{"compound": "Fr2PtBi2", "space_group": "Cmcm", "method": "r2SCAN+rVV10", "energy above the ground-state hull [meV per atom]": 0.0, "crystallographic density Dx [g/cm3]": 8.45, "formation enthalpy with spin-orbit coupling [eV atom⁻¹]": -0.408}
{"compound": "trigonal thorium americium oxide Th2AmO6", "space_group": "P-3m1", "method": "DFT-r2SCAN", "energy above the ground-state hull [meV per atom]": 28, "cohesion energy [eV atom⁻¹]": 7.27, "crystallographic density Dx [g/cm3]": 10.49, "formation enthalpy with spin-orbit coupling [eV atom⁻¹]": -3.840}
{"compound": "orthorhombic C10H13Br2N", "space_group": "Fdd2", "method": "r2SCAN+rVV10", "energy above the ground-state hull [meV per atom]": 186, "cohesion energy [eV atom⁻¹]": 4.50, "crystallographic density Dx [g/cm3]": 1.89}
{"compound": "trigonal barium indium vanadium fluoride BaInVF6", "space_group": "P3m1", "method": "r2SCAN+U", "energy above the ground-state hull [meV per atom]": 49, "crystallographic density Dx [g/cm3]": 5.11}
{"compound": "KCuCrF6", "space_group": "P21/c", "method": "r2SCAN+U", "energy above the ground-state hull [meV per atom]": 0.0, "crystallographic density Dx [g/cm3]": 3.68}
{"compound": "CaUNbO6", "space_group": "P-31c", "method": "r2SCAN+U", "energy above the ground-state hull [meV per atom]": 63, "crystallographic density Dx [g/cm3]": 6.02}
{"compound": "hexagonal rubidium niobium telluride RbNbTe2", "space_group": "P-6m2", "method": "r2SCAN+rVV10", "energy above the ground-state hull [meV per atom]": 71, "cohesion energy [eV atom⁻¹]": 3.93, "crystallographic density Dx [g/cm3]": 6.19, "formation enthalpy with spin-orbit coupling [eV atom⁻¹]": -0.766}
{"compound": "orthorhombic K-Cd-Pb-Sn compound K4Cd2PbSn", "space_group": "Amm2", "method": "DFT-r2SCAN", "energy above the ground-state hull [meV per atom]": 0.0, "cohesion energy [eV atom⁻¹]": 1.74, "crystallographic density Dx [g/cm3]": 3.83, "formation enthalpy with spin-orbit coupling [eV atom⁻¹]": -0.292}
{"compound": "rhombohedral cesium lanthanum zirconium selenide Cs3La3ZrSe8", "space_group": "R-3m", "method": "r2SCAN+rVV10", "energy above the ground-state hull [meV per atom]": 35, "cohesion energy [eV atom⁻¹]": 4.81, "crystallographic density Dx [g/cm3]": 4.70}
{"compound": "Rb2CrBr2Cl2", "space_group": "Cmce", "method": "r2SCAN+U+rVV10", "energy above the ground-state hull [meV per atom]": 0.0, "crystallographic density Dx [g/cm3]": 3.55}
{"compound": "rhombohedral silver nickel fluoride Ag6NiF8", "space_group": "R-3", "method": "r2SCAN+U", "energy above the ground-state hull [meV per atom]": 16, "crystallographic density Dx [g/cm3]": 6.98}
{"compound": "C13H19Cl2NO", "space_group": "P-1", "method": "r2SCAN+rVV10", "energy above the ground-state hull [meV per atom]": 141, "cohesion energy [eV atom⁻¹]": 4.52, "crystallographic density Dx [g/cm3]": 1.37}
{"compound": "perovskite CrPuO3", "measured": "density = 9.727 g/cm³ (perovskite, from unit-cell volume)", "method": "DFT-r2SCAN", "energy above the ground-state hull [meV per atom]": 0.0, "cohesion energy [eV atom⁻¹]": 6.05, "crystallographic density Dx [g/cm3]": 10.02, "formation enthalpy with spin-orbit coupling [eV atom⁻¹]": -2.974}
{"compound": "Ca4ZrTi3Si4O20", "space_group": "P-1", "method": "DFT-r2SCAN", "energy above the ground-state hull [meV per atom]": 10, "cohesion energy [eV atom⁻¹]": 6.58, "crystallographic density Dx [g/cm3]": 3.64}
{"compound": "trigonal cesium calcium chromium chloride CsCaCrCl6", "space_group": "P312", "method": "r2SCAN+U+rVV10", "energy above the ground-state hull [meV per atom]": 57, "crystallographic density Dx [g/cm3]": 2.50}
{"compound": "monoclinic Y4Al2O9 (YAM)", "space_group": "P21/c", "measured": "density = 4.497 g/cm³ (ceramic, 99.5% dense, spark plasma sintered at 1800 C, Archimedes)", "method": "DFT-r2SCAN", "energy above the ground-state hull [meV per atom]": 20, "cohesion energy [eV atom⁻¹]": 6.98, "crystallographic density Dx [g/cm3]": 4.51}
{"compound": "hexagonal La4MnOS6", "space_group": "P63mc", "method": "DFT-r2SCAN", "energy above the ground-state hull [meV per atom]": 15, "cohesion energy [eV atom⁻¹]": 5.77, "crystallographic density Dx [g/cm3]": 5.06}
{"compound": "La2CrVS6", "space_group": "P21/c", "method": "DFT-r2SCAN", "energy above the ground-state hull [meV per atom]": 19, "cohesion energy [eV atom⁻¹]": 5.20, "crystallographic density Dx [g/cm3]": 4.60}
{"compound": "tetragonal europium gadolinium vanadium oxide EuGdV2O8", "space_group": "I-4m2", "method": "DFT-r2SCAN", "energy above the ground-state hull [meV per atom]": 3, "cohesion energy [eV atom⁻¹]": 6.30, "crystallographic density Dx [g/cm3]": 5.39}
{"compound": "rhombohedral calcium actinium uranium sulfide Ca2AcUS6", "space_group": "R3", "method": "r2SCAN+rVV10", "energy above the ground-state hull [meV per atom]": 112, "cohesion energy [eV atom⁻¹]": 5.37, "crystallographic density Dx [g/cm3]": 4.53, "formation enthalpy with spin-orbit coupling [eV atom⁻¹]": -2.110}
{"compound": "monoclinic cesium praseodymium dysprosium sulfide Cs3PrDy2S6", "space_group": "C2/m", "method": "r2SCAN+rVV10", "remark": "4f levels left out", "energy above the ground-state hull [meV per atom]": 7, "crystallographic density Dx [g/cm3]": 4.96}
{"compound": "triclinic KRhHCl6", "space_group": "P1", "method": "r2SCAN+rVV10", "energy above the ground-state hull [meV per atom]": 71, "cohesion energy [eV atom⁻¹]": 2.92, "crystallographic density Dx [g/cm3]": 2.76}
{"compound": "trigonal lithium thallium manganese chloride LiTlMnCl6", "space_group": "P312", "method": "r2SCAN+U+rVV10", "energy above the ground-state hull [meV per atom]": 25, "crystallographic density Dx [g/cm3]": 3.97, "formation enthalpy with spin-orbit coupling [eV atom⁻¹]": -1.348}
{"compound": "SrSn2Se3", "space_group": "P-3m1", "method": "r2SCAN+rVV10", "energy above the ground-state hull [meV per atom]": 71, "cohesion energy [eV atom⁻¹]": 3.87, "crystallographic density Dx [g/cm3]": 5.48, "formation enthalpy with spin-orbit coupling [eV atom⁻¹]": -1.034}
{"compound": "cubic cesium rubidium gadolinium fluoride Cs2RbGdF6", "space_group": "Fm-3m", "method": "DFT-r2SCAN", "energy above the ground-state hull [meV per atom]": 17, "cohesion energy [eV atom⁻¹]": 4.65, "crystallographic density Dx [g/cm3]": 4.48}
{"compound": "hexagonal sodium barium bismuth antimonide Na2Ba2BiSb", "space_group": "P-6m2", "method": "r2SCAN+rVV10", "energy above the ground-state hull [meV per atom]": 41, "cohesion energy [eV atom⁻¹]": 2.99, "crystallographic density Dx [g/cm3]": 5.12, "formation enthalpy with spin-orbit coupling [eV atom⁻¹]": -0.971}
{"compound": "orthorhombic Mg3V2O8 (magnesium orthovanadate)", "space_group": "Cmce", "measured": "density = 3.473 g/cm³ (orthorhombic, calculated from unit cell, X-ray)", "method": "DFT-r2SCAN", "energy above the ground-state hull [meV per atom]": 0.0, "cohesion energy [eV atom⁻¹]": 5.70, "crystallographic density Dx [g/cm3]": 3.52}
{"compound": "orthorhombic ordered Ba0.5Sr1.5Sn", "space_group": "Pmc21", "method": "DFT-r2SCAN", "energy above the ground-state hull [meV per atom]": 4, "cohesion energy [eV atom⁻¹]": 3.09, "crystallographic density Dx [g/cm3]": 4.41, "formation enthalpy with spin-orbit coupling [eV atom⁻¹]": -0.770}
{"compound": "trigonal francium potassium sodium antimonide FrKNaSb", "space_group": "P-3m1", "method": "r2SCAN+rVV10", "energy above the ground-state hull [meV per atom]": 10, "crystallographic density Dx [g/cm3]": 4.01, "formation enthalpy with spin-orbit coupling [eV atom⁻¹]": -0.552}
{"compound": "tetragonal lithium cobalt palladium fluoride LiCoPdF6", "space_group": "P42nm", "method": "r2SCAN+U", "energy above the ground-state hull [meV per atom]": 18, "crystallographic density Dx [g/cm3]": 4.64}
{"compound": "RhF3", "space_group": "C2/c", "method": "DFT-r2SCAN", "energy above the ground-state hull [meV per atom]": 100, "cohesion energy [eV atom⁻¹]": 3.73, "crystallographic density Dx [g/cm3]": 4.99}
{"compound": "KNaCeBr6", "space_group": "P42nm", "method": "r2SCAN+rVV10", "energy above the ground-state hull [meV per atom]": 41, "cohesion energy [eV atom⁻¹]": 3.50, "crystallographic density Dx [g/cm3]": 3.47}